First-principles data

We ran r²SCAN+U on TlNpPuO6 (C2/m) and found that its theoretical band gap is 1.35 eV.

When interstitial H in ZnGaON (Pca21) is calculated with HSE06, the transition level above valence band (+1/0) is 2.65 eV and the transition level below conduction band (+1/0) is 0.03 eV.